DFT results

Crystal	Space group	System	Functional	Remark	Solution energy at the solubility limit [eV]	Solute misfit volume [Å³ per solute atom]
theta-copper dialuminide	-	dilute Si dopant	DFT (r2SCAN)	it replaces Cu	0.47	4.1
Nb2AlC MAX phase	P63/mmc	dilute Si solute	DFT (r2SCAN)	it replaces Al	0.90	-0.9
SnHgCu₂S₄	I4̄2m	dilute Al dopant	DFT (r2SCAN)	it replaces Sn	0.28	-12.4
PdScGe	P6̄2m	dilute Ga dopant	DFT (r2SCAN)	it replaces Ge	-0.34	-0.2
C49 titanium disilicide	Cmcm	dilute W dopant	DFT (r2SCAN)	it replaces Ti	1.22	-1.5
rock-salt hafnium(III) nitride	-	dilute W dopant	DFT (r2SCAN)	it replaces Hf	2.55	-2.7
GdFeO3-type monostrontium ruthenate	-	dilute Ga dopant	DFT (r2SCAN)	it replaces Ru	-0.05	-2.6